Na4ScIn3Si8O24 (C2, monoclinic) by r²SCAN -> electric field gradient Vzz at Sc 1.27 ×10²¹ V/m², ηQ(Sc) 0.06, abs(CQ) for Sc 6.73 MHz, frequency of the uppermost Sc NQR line 1.44 MHz
Cd(NH3)2B6O10N2H6 (Fdd2) by r2SCAN+rVV10 -> electric field gradient Vzz at Cd -10.9 ×10²¹ V/m², ηQ(Cd) 0.68
MnFe3S4 (P-43m, cubic) by r²SCAN -> electric field gradient Vzz at S -1.63 ×10²¹ V/m², ηQ(S) 0.15, abs(CQ) for S 2.74 MHz, frequency of the uppermost S NQR line 1.38 MHz
Li2CuCl3 (Imm2) by r²SCAN -> electric field gradient Vzz at Li 0.005 ×10²¹ V/m², ηQ(Li) 0.24, abs(CQ) for Li 0.0052 MHz, frequency of the uppermost Li NQR line 0.0026 MHz, electric field gradient Vzz at Cu 0.28 ×10²¹ V/m², ηQ(Cu) 0.61
Pd4SiP (Pnma, orthorhombic) by r²SCAN -> electric field gradient Vzz at Si 0.65 ×10²¹ V/m², ηQ(Si) 0.52, electric field gradient Vzz at P -2.60 ×10²¹ V/m², ηQ(P) 0.41
MgIn4Sn (P-6m2, hexagonal) by r²SCAN -> electric field gradient Vzz at Mg 0.01 ×10²¹ V/m²
KHg2AlSe4 (I222, orthorhombic) by r2SCAN+rVV10 -> electric field gradient Vzz at K 0.63 ×10²¹ V/m², ηQ(K) 0.24, abs(CQ) for K 0.923 MHz, frequency of the uppermost K NQR line 0.466 MHz, electric field gradient Vzz at Al -0.28 ×10²¹ V/m², ηQ(Al) 0.94
Hf4Rh12P (Im-3m, cubic) by r²SCAN -> electric field gradient Vzz at Hf 2.83 ×10²¹ V/m², ηQ(Hf) 0.00, abs(CQ) for Hf 230 MHz, frequency of the uppermost Hf NQR line 49.4 MHz, electric field gradient Vzz at P 0.00 ×10²¹ V/m²
scheelite LuVO4 by r²SCAN -> electric field gradient Vzz at Lu -6.83 ×10²¹ V/m², ηQ(Lu) 0.00, abs(CQ) for Lu 576 MHz, frequency of the uppermost Lu NQR line 123 MHz, electric field gradient Vzz at V 5.57 ×10²¹ V/m², ηQ(V) 0.00
Y2Ni (C2/m, monoclinic) by r²SCAN -> electric field gradient Vzz at Ni -3.98 ×10²¹ V/m², ηQ(Ni) 0.27, abs(CQ) for Ni 15.6 MHz, frequency of the uppermost Ni NQR line 7.89 MHz
CaPt4Bi (F-43m, cubic) by r²SCAN -> electric field gradient Vzz at Ca 0.00 ×10²¹ V/m², electric field gradient Vzz at Bi 0.00 ×10²¹ V/m²
Li2ZnGeO4 (Pmn21, orthorhombic) by r²SCAN -> electric field gradient Vzz at Li -0.047 ×10²¹ V/m², ηQ(Li) 0.29, abs(CQ) for Li 0.045 MHz, frequency of the uppermost Li NQR line 0.023 MHz, electric field gradient Vzz at Zn -2.24 ×10²¹ V/m², ηQ(Zn) 0.76
C18H16FNO2 (P21, monoclinic) by r2SCAN+rVV10 -> electric field gradient Vzz at N 3.28 ×10²¹ V/m², ηQ(N) 0.35, abs(CQ) for N 1.62 MHz, frequency of the uppermost N NQR line 1.36 MHz, electric field gradient Vzz at F 27.2 ×10²¹ V/m², ηQ(F) 0.17
Eu3Bi2S4F4 (I4/mmm, tetragonal) by r2SCAN+rVV10 -> electric field gradient Vzz at Bi -5.93 ×10²¹ V/m², ηQ(Bi) 0.00, abs(CQ) for Bi 60.5 MHz, frequency of the uppermost Bi NQR line 10.1 MHz, electric field gradient Vzz at F 0.89 ×10²¹ V/m², ηQ(F) 0.60
Nb9O21(PO4) (I-4, tetragonal) by r²SCAN -> electric field gradient Vzz at P 1.80 ×10²¹ V/m², ηQ(P) 0.00
ScZrFeSi2 (C2/m, monoclinic) by r²SCAN -> electric field gradient Vzz at Sc -1.25 ×10²¹ V/m², ηQ(Sc) 0.22, abs(CQ) for Sc 6.66 MHz, frequency of the uppermost Sc NQR line 1.42 MHz, electric field gradient Vzz at Zr 3.89 ×10²¹ V/m², ηQ(Zr) 0.80
SrScAs (P4/nmm, tetragonal) by r2SCAN+rVV10 -> electric field gradient Vzz at Sr -1.24 ×10²¹ V/m², ηQ(Sr) 0.00, abs(CQ) for Sr 9.16 MHz, frequency of the uppermost Sr NQR line 1.53 MHz, electric field gradient Vzz at Sc 0.68 ×10²¹ V/m², ηQ(Sc) 0.00
Sm2Mn2Fe15 (R-3m) by r²SCAN -> electric field gradient Vzz at Mn 5.51 ×10²¹ V/m², ηQ(Mn) 0.00, abs(CQ) for Mn 43.9 MHz, frequency of the uppermost Mn NQR line 13.2 MHz
VRhPd (Cmcm, orthorhombic) by r²SCAN -> electric field gradient Vzz at V 0.58 ×10²¹ V/m², ηQ(V) 0.14, abs(CQ) for V 0.725 MHz, frequency of the uppermost V NQR line 0.155 MHz, electric field gradient Vzz at Rh -2.45 ×10²¹ V/m², ηQ(Rh) 0.61
La2IrPt3As4 (P-4m2) by r²SCAN -> electric field gradient Vzz at La -1.76 ×10²¹ V/m², ηQ(La) 0.74, abs(CQ) for La 8.75 MHz, frequency of the uppermost La NQR line 1.76 MHz
Ag3ZnAl2 (Pmmn) by r²SCAN -> electric field gradient Vzz at Zn -2.30 ×10²¹ V/m², ηQ(Zn) 0.07, abs(CQ) for Zn 6.77 MHz, frequency of the uppermost Zn NQR line 2.03 MHz, electric field gradient Vzz at Al -1.17 ×10²¹ V/m², ηQ(Al) 0.23
Ti2PdAs2 (P63/mmc) by r²SCAN -> electric field gradient Vzz at Ti -0.74 ×10²¹ V/m², ηQ(Ti) 0.00, abs(CQ) for Ti 4.41 MHz, frequency of the uppermost Ti NQR line 0.945 MHz
Sc6In2ON (Fm-3m, cubic) by r²SCAN -> electric field gradient Vzz at Sc -4.54 ×10²¹ V/m², ηQ(Sc) 0.00, abs(CQ) for Sc 24.1 MHz, frequency of the uppermost Sc NQR line 5.17 MHz, electric field gradient Vzz at In 0.00 ×10²¹ V/m², electric field gradient Vzz at O 0.00 ×10²¹ V/m²
Rh3CuB2 (C2/m, monoclinic) by r²SCAN -> electric field gradient Vzz at Cu 0.35 ×10²¹ V/m², ηQ(Cu) 0.82, abs(CQ) for Cu 1.85 MHz, frequency of the uppermost Cu NQR line 1.03 MHz